Simulation summary

With r2SCAN, we obtain for Ag2SiS3 [P21/c] a NN Si–S separation of 2.09 Å and a NN Ag–S separation of 2.52 Å. With r²SCAN+rVV10, we obtain for monoclinic Tl2ZrI8 [C2/m] a mean Tl Bader volume of 29.3 Å3, a mean Zr Bader volume of 14.3 Å3 and a mean I Bader volume of 48.5 Å3. With r²SCAN+rVV10, we obtain for CsP7 [Pbcm] a m*h,∥c of 0.44 m0, a hole effective mass along the b axis of 1.1 m0 and a m*h,a of 2.6 m0. With r2SCAN, we obtain for the 189Os Mössbauer spectrum of rhombohedral Cs2U3OsO12 [R-3m] an Os isomer shift relative to a ¹⁸⁹Ir source of -0.28 mm/s.